compound	space group	functional	result
purple plague (AuAl2)	-	r2SCAN meta-GGA	unit cell volume (12 atoms) 218.4 Å³
ScMgNi2Al4	Amm2	r2SCAN meta-GGA	volume of the conventional unit cell (16 atoms) 250.2 Å³
Pb3SnSe2S2	C2/m	BEEF-vdW	unit cell volume (16 atoms) 460.9 Å³
AgInRuH6	P312	DFT (PBEsol)	cell volume (Z = 1) 88.11 Å³
YZrCN	P4/mmm	r2SCAN meta-GGA	conventional cell volume (Z = 1) 55.36 Å³
RuCu2Al3	P-3m1	r2SCAN+rVV10	volume of the unit cell 77.63 Å³; number of formula units Z 1
In5PAs2Sb2	C2/m	DFT (PBEsol)	unit cell volume (20 atoms) 480.9 Å³; volume per atom 24.05 Å³
ZrNiGa	P63/mmc	r2SCAN meta-GGA	volume of the conventional unit cell 95.16 Å³; number of atoms in the cell 6; volume per atom 15.86 Å³
ZrBe2Ge2	P-3m1	r2SCAN meta-GGA	unit cell volume (5 atoms) 78.45 Å³
InAl2P2Sb	P3m1	DFT (PBEsol)	cell volume V 146.9 Å³; number of formula units Z 1
KNaLiAsS4	I-4	DFT (PBEsol)	unit-cell volume (16 atoms) 373.7 Å³
Mn2SbAs	P-6m2	DFT (PBEsol)	unit cell volume 67.49 Å³; number of formula units Z 1
Ca3Mg	Pm-3m	PBEsol+D3(BJ)	unit cell volume 133.2 Å³; number of formula units Z 1
CsTlCuAgBr3Cl	P1	HSE06 hybrid DFT	cell volume 300.3 Å³; number of atoms in the cell 8
IrPt3Si4	Pm	DFT (PBE)	volume of the unit cell 120.7 Å³; number of formula units Z 1; volume per atom 15.09 Å³
NdIrGe3	I4mm	r2SCAN meta-GGA	conventional cell volume 195.9 Å³; number of formula units Z 2; volume per atom 19.59 Å³
MoPtAl	Cmmm	HSE06 hybrid DFT	unit cell volume (Z = 4) 180.6 Å³; volume per atom 15.05 Å³
Sn3Ge4Si3	Imm2	r2SCAN meta-GGA	volume of the conventional unit cell 507.5 Å³; number of formula units Z 2
In	P6_3/mmc	r2SCAN meta-GGA	cell volume V 105.3 Å³; number of atoms in the cell 4
Ba2Rh2Al	R-3m	r2SCAN+SOC	unit-cell volume (hexagonal axes, Z = 3) 490.7 Å³; volume per atom 32.71 Å³
Zn2Cd2SeTe3	Amm2	DFT (PBEsol)	unit cell volume 471.7 Å³; number of formula units Z 2
CoCr3Te6	P-31m	r2SCAN meta-GGA	conventional cell volume 246.0 Å³; number of atoms in the cell 10; volume per atom 24.60 Å³
NiMn2VO6	P-1	r2SCAN+rVV10	cell volume V 195.2 Å³; number of atoms in the cell 20; volume per atom 9.760 Å³
NaLi3Be4Sb4	I4mm	PET-OMAD-S (machine-learned potential)	unit cell volume 444.0 Å³; number of formula units Z 2